[r²SCAN+rVV10] Ta2Sb2S7 in Imm2, 121Sb Mössbauer spectrum: Sb isomer shift δ (vs. InSb) = -3.88 mm/s, quadrupole coupling eQV_zz at the Sb site = 9.33 mm/s, EFG V_zz (Sb) = -21.3 ×10²¹ V/m², EFG asymmetry parameter η at the Sb site = 0.45
[HSE06 + SOC] In0.1875Al0.6875Ga0.125As0.3125P0.6875/AlAs on GaAs(001): valence band discontinuity ΔE_v (positive if higher in In0.1875Al0.6875Ga0.125As0.3125P0.6875) = -0.083 eV, computed E_g(In0.1875Al0.6875Ga0.125As0.3125P0.6875) = 1.977 eV, computed E_g(AlAs) = 1.971 eV
[r²SCAN+rVV10] K3Nd(C2O4)3·3H2O in P-1: average Bader volume of K = 19.6 Å3, average Bader volume of Nd = 15.5 Å3, average Bader volume of H = 1.9 Å3, average Bader volume of C = 5.0 Å3, average Bader volume of O = 16.6 Å3
[HSE06] ordered Cd0.6Zn0.4Te in R3m, +1.5% uniaxial strain along [11-20]: length of lattice vector a = 4.513 Å, lattice parameter c = 55.48 Å, mass per unit volume = 5.573 g/cm^3, average nearest-neighbor distance ⟨d_NN⟩ = 2.744 Å, smallest first-neighbour distance of tellurium = 2.662 Å, longest Te–neighbour distance in the first coordination sphere = 2.835 Å
[LDA] ordered Ge1.5Si1.5C in Pmm2: volume per atom = 15.5 Å3/atom
[r²SCAN+rVV10] C22H26Br2CuN2O4 in P-1: magnetic moment per atom = 0.02 μB per atom
[r²SCAN+rVV10 shifted to the HSE06 gap] Cs2ZnTiS4 in Fddd: a-axis refractive index at 589 nm = 2.23, refractive index for 589 nm light polarised parallel to the b-axis = 2.10, c-axis refractive index at 589 nm = 2.08
[HSE06] SrMgSn(PO4)2 in P-1: computed lowest direct bandgap = 4.63 eV, computed band gap in the presence of spin-orbit coupling = 4.61 eV, computed SOC-corrected minimum direct gap = 4.61 eV
[r²SCAN] CuMnSnS4 in Imma: r.m.s. amplitude of vibration of copper parallel to the a axis at 298 K = 0.116 Å, √⟨u_b²⟩ of Cu at 298 K = 0.106 Å, rms displacement of Cu along c at 298 K = 0.111 Å, r.m.s. amplitude of vibration of manganese parallel to the a axis at 298 K = 0.089 Å, √⟨u_b²⟩ of Mn at 298 K = 0.094 Å, rms displacement of Mn along c at 298 K = 0.094 Å
[PBEsol] FePt6Ni in P4/mmm, +3% biaxial strain in the (001) plane: magnetic moment per atom = 0.18 μB per atom
[r²SCAN] Sr2Au2Ga in C2/c: elastic stiffness C11 = 59.6 GPa, elastic stiffness C12 = 30.2 GPa, elastic stiffness C13 = 44.4 GPa, elastic stiffness C22 = 75.0 GPa, elastic stiffness C23 = 44.1 GPa, elastic stiffness C33 = 74.1 GPa
[r²SCAN with HSE06 band edges] chalcopyrite BeGeAs2, antisite Be on the Ge sublattice, in the growth that favours it most (remark: further charges may be stable): energy of formation for net charge 0 with the electron chemical potential at the VBM = 1.27 eV, energy of formation for net charge -1 with the electron chemical potential at the VBM = 1.31 eV, energy of formation for net charge -2 with the electron chemical potential at the VBM = 1.45 eV